Computed values

Ca1 F6 Hg1 Pd1 (R-3)
functional: DFT (r2SCAN)
average volume per atom: 16.2 Å^3/atom

O1 Sn1 (Pmn2_1), nanosheet, number of layers: 2
functional: r2SCAN+rVV10
cleavage energy: 0.37 J/m2

CrTiF5 (C2/c)
functional: r2SCAN+U
magnetic polarization J: 0.00 T
energy gain of the FM state over the most stable alternative spin configuration: -3 meV per magnetic atom
experiment: saturation moment per atom = 0.254 μB

Al3 Cd1 La2 (R-3m)
functional: DFT (r2SCAN)
density: 5.62 g/cm^3
energy relative to the most stable decomposition products: 24 meV/atom
E_coh: 3.77 eV per atom
density of states at the Fermi level: 0.52 per eV per atom